Calculated properties

## Tl6CdBr8 (Fm-3m, no. 225)
r2SCAN+rVV10 results
formation energy per atom: -0.93 eV atom⁻¹

## In(HF2)F2 (C2/c, no. 15)
r2SCAN+rVV10 results
formation energy per atom: -2.38 eV atom⁻¹

## Ir3Si2 (P-3m1, no. 164)
r2SCAN-L results
remark: doubtful: it includes the strain energy of another functional's geometry
formation energy per atom: -0.56 eV atom⁻¹

## Ag2MgSnSe4 (I-42m, no. 121)
r2SCAN+rVV10 results
formation energy per atom: -0.55 eV atom⁻¹

## Y5La3Sb8 (R-3m, no. 166)
MACE-MPA-0 (machine-learned potential) results
formation energy per atom: -1.20 eV atom⁻¹

## RbIrS2 (P-3m1, no. 164)
HSE06 results
formation energy per atom: -0.83 eV atom⁻¹

## Li2SrCr2Se5 (P3, no. 143)
r²SCAN results
formation energy per atom: -1.31 eV atom⁻¹

## Nb2W4Mo3 (P-3m1, no. 164)
PBEsol results
formation energy per atom: -0.05 eV atom⁻¹

## La2O2(O2) (Amm2, no. 38)
r²SCAN results
formation energy per atom: -3.07 eV atom⁻¹

## Sr2CeTaO6 (C2/m)
r2SCAN+rVV10 results
formation energy per atom: -3.41 eV atom⁻¹

## La2Fe2CSi2 (C2/m, no. 12)
HSE06 results
formation energy per atom: -0.24 eV atom⁻¹

## Y2Si3Ge3 (Amm2), 1 + 1 superlattice
MS2 results
remark: doubtful: it includes the strain energy of another functional's geometry
formation energy per atom: -0.38 eV atom⁻¹